formula & symmetry & system & method & remark & result \\
\hline
Pt$_{3}$Cu$_{5}$ & P6$_{3}$/mmc & (0001) face, slab: large & the study of adsorption in BEEF-vdW (on RPBE's structures) & - & spread of the adsorption energy of H over BEEF-vdW's ensemble 0.10 eV; spread of the adsorption energy of CO over BEEF-vdW's ensemble 0.32 eV; spread of the adsorption energy of H less that of CO over BEEF-vdW's ensemble 0.27 eV \\
Na2PbCdCl6 & R3 & - & PBEsol+D3 & - & energy of formation -1.71 eV/atom \\
CaAg$_{2}$(CO$_{3}$)$_{2}$ & R$\bar{3}$ & - & r²SCAN & - & mean electron mass 0.59 m_e \\
Sr$_{3}$Co$_{2}$O$_{4}$Cl$_{2}$ & I4/mmm & - & r2SCAN+U & - & mean Bader basin volume (Sr) 16.4 Å³; mean Bader basin volume (Co) 11.2 Å³; mean Bader basin volume (O) 13.1 Å³; mean Bader basin volume (Cl) 28.0 Å³ \\
KCuFeS$_{2}$ & I$\bar{4}$m2 & - & r²SCAN & - & largest spin moment within a sphere 3.09 μB \\
Ag$_{9}$Cu & P4/mmm & (1 0 1) face, 11.3 Å film & PBEsol+D3(BJ) & doubtful: it includes the strain energy of another functional's geometry & surface energy 1.97 J/m2 \\
SnS$_{2}$ (tin disulfide) & R$\bar{3}$m & electrons as charge carriers & r2SCAN with spin–orbit coupling & - & Seebeck coefficient at 900 K (doping 1e+18 per cm³) -698 μV/K; Seebeck coefficient at 900 K (doping 1e+19 per cm³) -500 μV/K; Seebeck coefficient at 900 K (doping 1e+20 per cm³) -304 μV/K; Seebeck coefficient at 900 K (doping 1e+21 per cm³) -122 μV/K \\
B2 ScMg & Pm-3m & - & r²SCAN & - & volume 23.3 Å³/atom \\
Tm$_{3}$Cu$_{4}$Ge$_{4}$ & Immm & - & r²SCAN & - & mean interband ε2 from 800 to 2500 nm 18 \\
Li$_{4}$Y$_{3}$BiSe$_{8}$ & R$\bar{3}$m & - & HSE & - & computed band gap 2.61 eV \\
MgAgAuAl & F-43m & 197Au Mössbauer spectrum & r²SCAN & - & quadrupole splitting (Au) 0.00 mm/s \\
CeLi$_{2}$In & P4/mmm & +4.5% shear strain between [001] and [100] & r²SCAN & doubtful & density of states within about 0.2 eV of the Fermi level 1.159 states/eV per atom \\
YSc$_{2}$In$_{3}$Se$_{6}$ & C2/m & - & r2SCAN+rVV10 & - & energy above hull 40 meV/atom; cohesive energy 4.48 eV/atom; density 5.31 g/cm³ \\
TiGeSe6 & C2/m & - & r2SCAN+rVV10 & - & field gradient Vzz (Ti) -2.71 ×10²¹ V/m²; field gradient's asymmetry (Ti) 0.16; quadrupole coupling size (Ti) 16.2 MHz; highest NQR line (Ti) 3.46 MHz; field gradient Vzz (Ge) -12.7 ×10²¹ V/m²; field gradient's asymmetry (Ge) 0.28 \\
TaMnCo$_{2}$ & Fm$\bar{3}$m & - & r²SCAN & - & density 11.16 g/cm³; energy above competing phases -88 meV/atom; cohesive energy 5.45 eV/atom; states at Fermi level 0.49 per eV per atom \\
Fe2TiSi & Fm-3m & temperature: 900, bands: hse06, carriers: holes, doping: 19 & AMSET without the carriers' screening of phonons (r2SCAN's bands fitted to HSE06's, with spin-orbit coupling) & - & Seebeck coefficient with 10¹⁹ holes per cm³ at 900 K by AMSET 472 μV/K \\
Li7AuN2 & Cmmm & - & r2SCAN shifted to the HSE06 gap with spin–orbit coupling & - & computed onset above band gap 0.00 eV; onset of direct absorption at 10 per μm 1.27 eV; direct absorption at 589 nm 31 per μm; efficiency of an ideal solar cell 0.5 μm thick by direct absorption 2.3 % \\
Zn$_{2}$SnPbPBi$_{2}$Sb & P1 & 1 + 1 superlattice & GGA-PBEsol & - & density 6.979 g/cm³; mean distance to the nearest neighbour 2.536 Å; lattice constant a 6.227 Å; lattice constant b 6.264 Å; lattice constant c 7.622 Å; mean distance from Sn to its 4 nearest neighbours 2.808 Å \\
Ti$_{4}$CoSb$_{2}$ & I4/mcm & - & r²SCAN & - & energy of formation -0.50 eV/atom \\
CuZn(110) on top of ZrO$_{2}$(111) (baddeleyite structure) & - & - & r2SCAN+rVV10 & this method failed a lab check: a work of adhesion's change between two substrates & work of separation 0.92 J/m²; work of adhesion (at most twice the metal's surface energy) 0.92 J/m²; contact angle 116 degrees \\
SrCuGa$_{3}$ & I4mm & - & r²SCAN & - & resistivity times mean free path along worst axis 15.4 ×10⁻¹⁶ Ω m² \\
FeCo9Pd2 & P3m1 & - & HSE & - & volume 12.9 Å³/atom \\
Sr$_{2}$CaLaPt & P4/mmm & - & r²SCAN & - & quadrupole coupling size (Ca) 0.903 MHz; highest NQR line (Ca) 0.193 MHz; field gradient's asymmetry (La) 0.00 \\
ScFeSi$_{2}$ & Pbam & - & r²SCAN & - & states at the Fermi level 0.45 per eV per atom \\